Calculated properties

Q: What does HSE12 give for HfCrC (space group No. 156)?
A: The unit cell volume (Z = 1) is 42.24 Å³.